Calculated properties

zinc blende CdTe in F-43m, No. 216
functional: DFT-PBE
unit cell volume: 294.3 Å³
number of formula units Z: 4

Li₃TaS₃Te in R3m, No. 160
functional: r2SCAN-L
cell volume (hexagonal axes): 684.7 Å³
number of formula units Z: 3

Mo₂VReS₈ in Imm2, No. 44
functional: r2SCAN+D3(BJ)
unit-cell volume (Z = 2): 420.4 Å³

TaSbAs in C2/m, No. 12
functional: DFT-r2SCAN
unit cell volume: 247.7 Å³
number of formula units Z: 4
volume per atom: 20.64 Å³

Nb₃MoInB₄ in Immm, No. 71
functional: r2SCAN+rVV10
unit cell volume (Z = 4): 455.4 Å³
volume per atom: 12.65 Å³

Sr2Hg4CdSn in R-3m
functional: DFT-PBEsol
volume of the conventional unit cell (hexagonal axes): 612.5 Å³
number of atoms in the cell: 24

CrO in P4/mbm, No. 127
functional: r2SCAN+U
volume of the conventional unit cell (8 atoms): 88.88 Å³

ZnTe in Cmcm, No. 63
functional: DFT-PBEsol
remark: doubtful
unit cell volume: 183.2 Å³
number of atoms in the cell: 8

Rb₃BiNp₂Te₆ in C2/m, No. 12
functional: r2SCAN+rVV10
unit cell volume: 930.0 Å³
number of atoms in the cell: 24
volume per atom: 38.75 Å³

CaPtGeH in P4/nmm, No. 129
functional: DFT-r2SCAN
cell volume: 131.3 Å³
number of formula units Z: 2

Rb₂MnCu₂Te₄ in C2/m, No. 12
functional: PET-OMat-S (machine-learned potential)
cell volume: 551.6 Å³
number of formula units Z: 2

FePt₂Ag in C2/m, No. 12
functional: EAM (force field)
unit cell volume (8 atoms): 113.3 Å³